With r2SCAN meta-GGA, we obtain for La2FeCo2 in #71 a formation energy relative to the convex hull of 202 meV atom⁻¹, a cohesive energy per atom of 4.32 eV per atom, a density of states at the Fermi energy of 0.80 per eV per atom, an unrenormalised electronic heat capacity coefficient of 9.35 mJ/(mol K²) and a mass density of 7.43 g cm⁻³.